Computed values

W3VCN (space group Imm2), -3% biaxial strain in the (010) plane by PBEsol+DMFT => Sommerfeld coefficient γ 5.652 mJ/(mol K²)
ZnTi2O4 (space group Cmcm) by PBEsol+DMFT => Sommerfeld coefficient γ 8.827 mJ/(mol K²)